| formula | symmetry | method | result |
|---|---|---|---|
| ordered Cd0.125Zn0.875O | P3m1, no. 156 | GGA-PBEsol | unit cell volume (16 atoms) 196.2 Å³; volume per atom 12.26 Å³ |
| ordered Ti0.5Hf0.5O2 | F-43m, no. 216 | r²SCAN+rVV10 | unit cell volume (24 atoms) 645.4 Å³ |
| CuTi4O2 | Cmcm, no. 63 | r²SCAN | unit cell volume 335.2 Å³; number of formula units Z 4 |
| Gd6MnPo2 | P-62m | r²SCAN | unit cell volume 270.4 Å³; number of formula units Z 1; volume per atom 30.04 Å³ |
| CdTl4F6 | I4/mmm, no. 139 | HSEsol | unit cell volume 432.7 Å³; number of formula units Z 2 |
| Cs3KRb2Au3Cl3 | Cm | r²SCAN+D3(BJ) | unit cell volume (Z = 2) 958.8 Å³ |
| PbAlTa4 | I422, no. 97 | PET-OMAD-S (machine-learned potential) | unit cell volume (Z = 2) 221.7 Å³ |
| face-centered cubic Au | - | PBE+D3(BJ) | unit cell volume 69.98 Å³; number of atoms in the cell 4 |
| Ti4SiGe3 | Pmm2 | GGA-PBEsol | unit cell volume 137.1 Å³; number of formula units Z 1 |
| Mg4CsP3 | P4/mmm, no. 123 | rSCAN | unit cell volume 200.9 Å³; number of atoms in the cell 8 |
| W2VNb | Cm, no. 8 | GGA-PBEsol | unit cell volume (32 atoms) 496.9 Å³; volume per atom 15.53 Å³ |
| MnP2O7 | P2_1, no. 4 | r²SCAN | unit cell volume 237.8 Å³; number of atoms in the cell 20 |